Simulation summary

| crystal | space group | theory | result |
|---|---|---|---|
| tetragonal AsGa₄P₂Sb | P4̄m2, no. 115 | PET-OMat-S (machine-learned potential) | volume of the unit cell 189.9 Å³; number of formula units Z 1 |
| tetragonal Al₄Ca | I4/mmm, no. 139 | DFT-LDA | volume of the unit cell 200.3 Å³; number of atoms in the cell 10 |
| orthorhombic H₂O₂Zn₂ | Cmc2₁, no. 36 | r²SCAN | volume of the unit cell 254.9 Å³; number of atoms in the cell 24; volume per atom 10.62 Å³ |
| cubic AlCoMn₂ | F4̄3m, no. 216 | r²SCAN | volume of the unit cell 198.9 Å³; number of formula units Z 4 |
| hexagonal Ba₄CuPdZn₂ | P6̄m2, no. 187 | r²SCAN+D3(BJ) | volume of the unit cell (8 atoms) 295.6 Å³ |
| monoclinic AlN₂Sc | Cm, no. 8 | GGA-PBE | volume of the unit cell 296.0 Å³; number of atoms in the cell 24; volume per atom 12.33 Å³ |
| V2Fe | P-3m1 | r²SCAN | volume of the unit cell 71.47 Å³; number of formula units Z 2 |
| hexagonal InO₃Sc | P6₃/mmc, no. 194 | DFT-LDA | volume of the unit cell 124.6 Å³; number of formula units Z 2; volume per atom 12.46 Å³ |